Within r2SCAN, rhombohedral AlBiO3 is found to have a bulk modulus B0 of 133 GPa.
Within r²SCAN+U, SrFe(CO3)2 in P-1 is found to have a bulk modulus B0 of 90 GPa.
Within MACE-MPA-0 (machine-learned potential), Sr2GaO3H in I4mm is found to have a bulk modulus B0 of 83 GPa.
Within r2SCAN, Al3FeNbSc in #166 is found to have a bulk modulus B0 of 125 GPa.
YHfZn4 in Pmmm was studied in r2SCAN, where its bulk modulus B0 equals 95 GPa.
CdCuAgGeSe2S2 in #5 was studied in PET-OMAD-S+D3(BJ) (machine-learned potential), where its bulk modulus B0 equals 70 GPa.
In3CuZr5 in #193 was studied in PBEsol, where its bulk modulus B0 equals 110 GPa.
Within r2SCAN, EuHfSi2O7 in C2 is found to have a bulk modulus B0 of 145 GPa.
Zr2SnC MAX phase in P63/mmc was studied in RPBE, where its bulk modulus B0 equals 122 GPa.
Within r²SCAN+rVV10, Ca3BaSe4 in #123 is found to have a bulk modulus B0 of 48 GPa.
Within r2SCAN, Y4B3C4 in #2 is found to have a bulk modulus B0 of 103 GPa.
Within r²SCAN+rVV10, Mg(NO3)2·2H2O in #14 is found to have a bulk modulus B0 of 27 GPa.